DFT results

BaNb5O8 in P4/m, -0.75% (001) biaxial strain by PBEsol+DMFT → electronic specific heat coefficient 4.91 mJ/(mol K²)
Sc5Ni2Sn in I4/mcm by r²SCAN → energy above the hull (EAH) 31 meV atom⁻¹, cohesive energy Ec 4.56 eV/atom, density of states at the Fermi level 1.04 per eV per atom, band value of the electronic specific heat coefficient 19.68 mJ/(mol K²), ρ 4.76 g/cm³, formation energy E_f calculated with spin–orbit coupling (SOC) -0.475 eV/atom
ScTaSbO6 in P42nm by r²SCAN → energy above the hull (EAH) 125 meV atom⁻¹, cohesive energy Ec 6.20 eV/atom, density of states at the Fermi level 0.16 per eV per atom, band value of the electronic specific heat coefficient 3.33 mJ/(mol K²), ρ 6.73 g/cm³, formation energy E_f calculated with spin–orbit coupling (SOC) -2.689 eV/atom
CuIn5Se4S4 in P-42m by r2SCAN+rVV10 → vibrational entropy at 50 K 85 J/(mol K), vibrational entropy at 100 K 207 J/(mol K), vibrational entropy at 200 K 393 J/(mol K), vibrational entropy at 298 K 519 J/(mol K), vibrational entropy at 600 K 755 J/(mol K), vibrational entropy at 1000 K 931 J/(mol K)
Ba2AlSn2 in Ibam by r²SCAN → energy above the hull (EAH) 65 meV atom⁻¹, cohesive energy Ec 3.46 eV/atom, density of states at the Fermi level 0.51 per eV per atom, band value of the electronic specific heat coefficient 6.05 mJ/(mol K²), ρ 4.78 g/cm³, formation energy E_f calculated with spin–orbit coupling (SOC) -0.624 eV/atom
NbTaCo3Ir in R3m by PBEsol+DMFT → electronic specific heat coefficient 35.736 mJ/(mol K²)
NaCu3Ru4O12 in Im-3 by r2SCAN+U → energy above the hull (EAH) 5 meV atom⁻¹, density of states at the Fermi level 0.26 per eV per atom, band value of the electronic specific heat coefficient 12.0 mJ/(mol K²), ρ 6.65 g/cm³
Y2AsO in Pmmn by r²SCAN → energy above the hull (EAH) 44 meV atom⁻¹, cohesive energy Ec 5.96 eV/atom, density of states at the Fermi level 0.33 per eV per atom, band value of the electronic specific heat coefficient 3.16 mJ/(mol K²), ρ 5.32 g/cm³
ZrFePt2 in P4/mmm by r²SCAN → energy above the hull (EAH) 95 meV atom⁻¹, cohesive energy Ec 6.20 eV/atom, density of states at the Fermi level 0.37 per eV per atom, band value of the electronic specific heat coefficient 3.52 mJ/(mol K²), ρ 14.23 g/cm³, formation energy E_f calculated with spin–orbit coupling (SOC) -0.757 eV/atom
RuPt in Pmma by PBEsol+DMFT → electronic specific heat coefficient 8.310 mJ/(mol K²)
Ba2SnSbSe5 in Cmc21 by r2SCAN+rVV10 → energy above the hull (EAH) 35 meV atom⁻¹, cohesive energy Ec 3.98 eV/atom, density of states at the Fermi level 0.17 per eV per atom, band value of the electronic specific heat coefficient 3.69 mJ/(mol K²), ρ 5.52 g/cm³, formation energy E_f calculated with spin–orbit coupling (SOC) -1.284 eV/atom
BaNb2O4 in Pbcm by r2SCAN, harmonic, at constant volume → harmonic vibrational heat capacity at 298 K calculated with r2SCAN 134.4 J/(mol K)